## IrCoCa2 (R3m, no. 160)
r²SCAN+rVV10 results
shear modulus G: 18.5 GPa
modulus of elasticity in tension: 48.2 GPa
Poisson's ratio: 0.30
calculated density: 5.20 g cm⁻³
incompressibility K: 32.3 GPa
A^U: 4.6

## Ga2IrZr2 (P4/mnc, no. 128)
r²SCAN results
shear modulus G: 97.6 GPa
modulus of elasticity in tension: 239 GPa
Poisson's ratio: 0.23
calculated density: 9.73 g cm⁻³
incompressibility K: 145 GPa
A^U: 0.11

## Sc6RhAl5 (Cmmm)
r²SCAN results
shear modulus G: 43.3 GPa
modulus of elasticity in tension: 112 GPa
Poisson's ratio: 0.29
calculated density: 3.74 g cm⁻³
incompressibility K: 89.9 GPa
A^U: 3.8

## Zn2AuCuMg2Sc2 (P-4m2, no. 115)
r²SCAN results
shear modulus G: 42.7 GPa
modulus of elasticity in tension: 110 GPa
Poisson's ratio: 0.28
calculated density: 6.36 g cm⁻³
incompressibility K: 84.8 GPa
A^U: 1.6

## TaBiO4 (Pnc2, no. 30)
r²SCAN results
shear modulus G: 37.3 GPa
modulus of elasticity in tension: 101 GPa
Poisson's ratio: 0.35
calculated density: 9.16 g cm⁻³
incompressibility K: 103 GPa
A^U: 2.2
measured: TaBiO4 (phase not stated): density 9.149 g/cm³ (from XRD lattice parameters)

## Ti5ZnIn2 (I4/mmm)
r²SCAN results
shear modulus G: 54.8 GPa
modulus of elasticity in tension: 139 GPa
Poisson's ratio: 0.27
calculated density: 6.23 g cm⁻³
incompressibility K: 100 GPa
A^U: 1.7

## AlZnON (P3m1, no. 156)
r²SCAN results
shear modulus G: 86 GPa
modulus of elasticity in tension: 222 GPa

## LiPt7 (Fm-3m)
r²SCAN results
shear modulus G: 83 GPa
modulus of elasticity in tension: 224 GPa